Task: estimate the r²SCAN result for a LiVCoGe(111) slab in F4̄3m.
Answer: γ_surf 1.1 J/m^2

Task: estimate the r2SCAN+rVV10 result for the (011) surface of P₄S₆ (tetraphosphorus hexasulfide) in P2₁/c.
Answer: γ_surf 0.2 J/m^2

Task: estimate the r2SCAN+rVV10 result for a SbS₂(311̄) slab in C2/m (terminated by S over Sb).
Answer: γ_surf 0.3 J/m^2

Task: estimate the r²SCAN result for the (112) surface of YNiZnSi2 in I-4m2 (no spin).
Answer: γ_surf 1.4 J/m^2

Task: estimate the r²SCAN result for the (111) surface of MgRhCuAu in Pmmm (ending in MgRhCuAu over MgRhCuAu).
Answer: γ_surf 1.4 J/m^2

Task: estimate the r²SCAN result for a Hf₄NbN₅(101̄1) slab in P6̄m2.
Answer: γ_surf 2.2 J/m^2

Q: What does MS-PBEl give for an AlGeO₃(101̄0) slab in P3̄1m (d_slab = 12.6 Å) (remark: doubtful: it includes the strain energy of another functional's geometry)?
A: The γ_surf is 1.3 J/m^2.

Q: What does PET-MAD-S 1.6 (machine-learned potential) give for a Cd₅Se₃Te₂(010) slab in R3m (d_slab = 4.4 Å)?
A: The γ_surf is 0.3 J/m^2.

Task: estimate the r²SCAN result for a PdSi₂₉N₄₀(011) slab in P1.
Answer: γ_surf 2.4 J/m^2

Q: What does SevenNet-l3i5 (machine-learned potential) give for the (010) surface of Cr2Ag2SbS6 in C2/m (16.1 Å film)?
A: The γ_surf is 0.3 J/m^2.

Q: What does r2SCAN+rVV10 give for a Sr₂InGe(102̄) slab in P2₁/m?
A: The γ_surf is 0.7 J/m^2.

Task: estimate the r2SCAN+rVV10 result for the (012) surface of C₆N₄ (tetracyanoethylene) in P2₁/c.
Answer: γ_surf 0.1 J/m^2

Task: estimate the r2SCAN+U result for a La₆Cr₆O₁₇(312̄) slab in C2.
Answer: γ_surf 1.4 J/m^2

Q: What does r²SCAN give for a Ti₂Si₃(111) slab in Pmmn?
A: The γ_surf is 1.7 J/m^2.

Q: What does r²SCAN give for the (101) surface of CoIr in I41/amd (ending in Co over Ir)?
A: The γ_surf is 2.5 J/m^2.

Task: estimate the r²SCAN result for an O-form phosphorus pentoxide(110) slab (terminated by O over O and P).
Answer: γ_surf 0.9 J/m^2